compound, symmetry, case, theory, result
tetragonal AgCu₂TaSe₄, P4̄2m, "tantalum monovacancy, in the growth that favours it most", r²SCAN+rVV10 with HSE06 band edges, ΔEf(q = -2) with the Fermi energy at the VBM 5.21 eV; ΔEf(q = -3) with the Fermi energy at the VBM 7.30 eV; ΔEf(q = -4) with the Fermi energy at the VBM 9.85 eV; ΔEf(q = -5) with the Fermi energy at the VBM 12.80 eV
monoclinic Rb₃Pa₂UN₆, C2/m, -, r²SCAN, effective valence band density of states (300 K) 1.5e+21 per cm³; E(VB) − E(VB−1) in the spin channel of the valence-band maximum 1.13 eV; splitting between the highest spin-up and highest spin-down valence states 1.12 eV
tetragonal CsInPo₂, I4/mcm, -, r²SCAN+rVV10 shifted to the HSE06 gap, computed excess of the optical onset over the energy gap 0.39 eV; absorption threshold for vertical transitions at α = 10 μm⁻¹ 2.24 eV; absorption coefficient at 589 nm from direct transitions 3.9 per μm; theoretical maximum power conversion efficiency of a 0.5 μm thick solar cell from direct absorption 19.1 %
rhombohedral Sc₃InS₆, R3, -, r²SCAN+SOC, σ/τ at zero doping and T = 900 K 0.00018 ×10¹⁸ per Ω m s
Cs2Ag2Ni(SCN)6·2H2O, P21/c, -, r²SCAN+rVV10, "Cs 5p electron count per atom (filled states) 6.0; cesium 5p band centre (filled states only, valence band top at zero) -7.55 eV; Ag 4d electron count per atom (filled states) 9.9; silver 4d band centre (filled states only, valence band top at zero) -2.69 eV; Ni 3d electron count per atom (filled states) 8.2; nickel 3d band centre (filled states only, valence band top at zero) -2.08 eV"
W3Mo, Fm-3m, "(100) surface, ending in half a plane of WMo over 2 W", r²SCAN, E_vac − EF 3.8 eV
tetragonal Li₃BiS₄, I4̄2m, -, WC, formation energy -0.7 eV/atom
La2Cu3GaGe4, P-4m2, "Pb substituting for Ge (site 1 of 3), 1 in 16", SOGGA, density of electronic states g(E) within roughly 0.4 eV on either side of the Fermi level 0.277 states/eV per atom